Calculated properties

According to r2SCAN+rVV10 shifted to the HSE06 gap, In2YLaSe4 [P2/m] has a calculated onset above band gap of 0.93 eV, an onset of direct absorption at 10 per μm of 2.80 eV, a direct absorption at 589 nm of 1.2 per μm and an efficiency of an ideal solar cell 0.5 μm thick by direct absorption of 11.3 %.

According to r2SCAN+U shifted to the HSE06 gap, MoLaO4 [I4_1/a] has a calculated onset above band gap of 0.14 eV, an onset of direct absorption at 10 per μm of 4.48 eV, a direct absorption at 589 nm of 2.5 per μm and an efficiency of an ideal solar cell 0.5 μm thick by direct absorption of 18.2 %.

At the r2SCAN shifted to the HSE06 gap+SOC level, CuYPbSe3 [Cmcm] shows a calculated onset above band gap of 0.27 eV, an onset of direct absorption at 10 per μm of 2.24 eV, a direct absorption at 589 nm of 4.2 per μm and an efficiency of an ideal solar cell 0.5 μm thick by direct absorption of 19.2 %.

According to r2SCAN+rVV10 shifted to the HSE06 gap, dithallium oxide [R-3m] has a calculated onset above band gap of 0.24 eV, an onset of direct absorption at 10 per μm of 1.29 eV, a direct absorption at 589 nm of 29 per μm and an efficiency of an ideal solar cell 0.5 μm thick by direct absorption of 24.5 %.